| Compound | Symmetry | Theory | Result |
|---|---|---|---|
| CsWCl6 | R-3 | r²SCAN+U+rVV10 | cell volume V (hexagonal axes) 667.9 Å³; number of atoms in the cell 24; volume per atom 27.83 Å³ |
| Hg4Mg2SeTe5 | Cm | PBEsol | cell volume V (Z = 2) 790.9 Å³ |